First-principles data

GeHf₂Mn₃ (R3̄m) by r²SCAN => quadrupole coupling size (Mn) 26.5 MHz, highest NQR line (Mn) 7.37 MHz, field gradient Vzz (Ge) 3.38 ×10²¹ V/m², field gradient's asymmetry (Ge) 0.86, quadrupole coupling size (Ge) 16.0 MHz, highest NQR line (Ge) 2.50 MHz
Ba₂ClInO₃ (P4/nmm) by r²SCAN => quadrupole coupling size (Cl) 2.67 MHz, highest NQR line (Cl) 1.33 MHz
Fe₉ScTa₂ (R3̄m) by r²SCAN => quadrupole coupling size (Ta) 517 MHz, highest NQR line (Ta) 111 MHz
Ti3Co2In3 (P-62m) by r²SCAN => quadrupole coupling size (Co) 26.5 MHz, highest NQR line (Co) 5.68 MHz, field gradient Vzz (In) -9.11 ×10²¹ V/m², field gradient's asymmetry (In) 0.76, quadrupole coupling size (In) 170 MHz, highest NQR line (In) 27.0 MHz
Cr₂Si₆V (C222) by r²SCAN => quadrupole coupling size (Cr) 8.73 MHz, highest NQR line (Cr) 4.37 MHz
BrGaH₄ (P1) by r2SCAN+rVV10 => quadrupole coupling size (Br) 66.7 MHz, highest NQR line (Br) 33.4 MHz
H₂KNO₃S (Pbcm) by r²SCAN => quadrupole coupling size (N) 4.24 MHz, highest NQR line (N) 3.57 MHz, field gradient Vzz (H) 3.31 ×10²¹ V/m², field gradient's asymmetry (H) 0.13, quadrupole coupling size (H) 0.229 MHz, highest NQR line (H) 0.179 MHz
BaO₄Tc (I4₁/a) by r²SCAN => quadrupole coupling size (Tc) 24.7 MHz, highest NQR line (Tc) 4.11 MHz, field gradient Vzz (O) 5.44 ×10²¹ V/m², field gradient's asymmetry (O) 0.97, quadrupole coupling size (O) 3.37 MHz, highest NQR line (O) 0.896 MHz
Sc2CoIn (P4/mmm) by r²SCAN => quadrupole coupling size (Co) 31.7 MHz, highest NQR line (Co) 6.78 MHz, field gradient Vzz (In) -7.08 ×10²¹ V/m², field gradient's asymmetry (In) 0.00, quadrupole coupling size (In) 132 MHz, highest NQR line (In) 22.0 MHz
CuLa₂O₆Ti (P2₁/c) by r2SCAN+U => quadrupole coupling size (Cu) 123 MHz, highest NQR line (Cu) 61.6 MHz, field gradient Vzz (Ti) 2.34 ×10²¹ V/m², field gradient's asymmetry (Ti) 0.91, quadrupole coupling size (Ti) 14.0 MHz, highest NQR line (Ti) 2.73 MHz
CoGaLa (P2₁/c) by r²SCAN => quadrupole coupling size (Co) 104 MHz, highest NQR line (Co) 22.2 MHz, field gradient Vzz (Ga) -13.7 ×10²¹ V/m², field gradient's asymmetry (Ga) 0.81, quadrupole coupling size (Ga) 56.8 MHz, highest NQR line (Ga) 31.3 MHz
KS₂U (R3̄m) by r2SCAN+rVV10 => quadrupole coupling size (S) 0.074 MHz, highest NQR line (S) 0.037 MHz